Simulation summary

r2SCAN gives Al1 H2 Y2 (I4/mmm) a mass per unit volume of 4.13 g/cm^3, an energy above the convex hull of competing phases of 3 meV atom⁻¹, a cohesive energy E_c of 3.98 eV atom⁻¹ and a N(E_F) of 0.24 per eV per atom.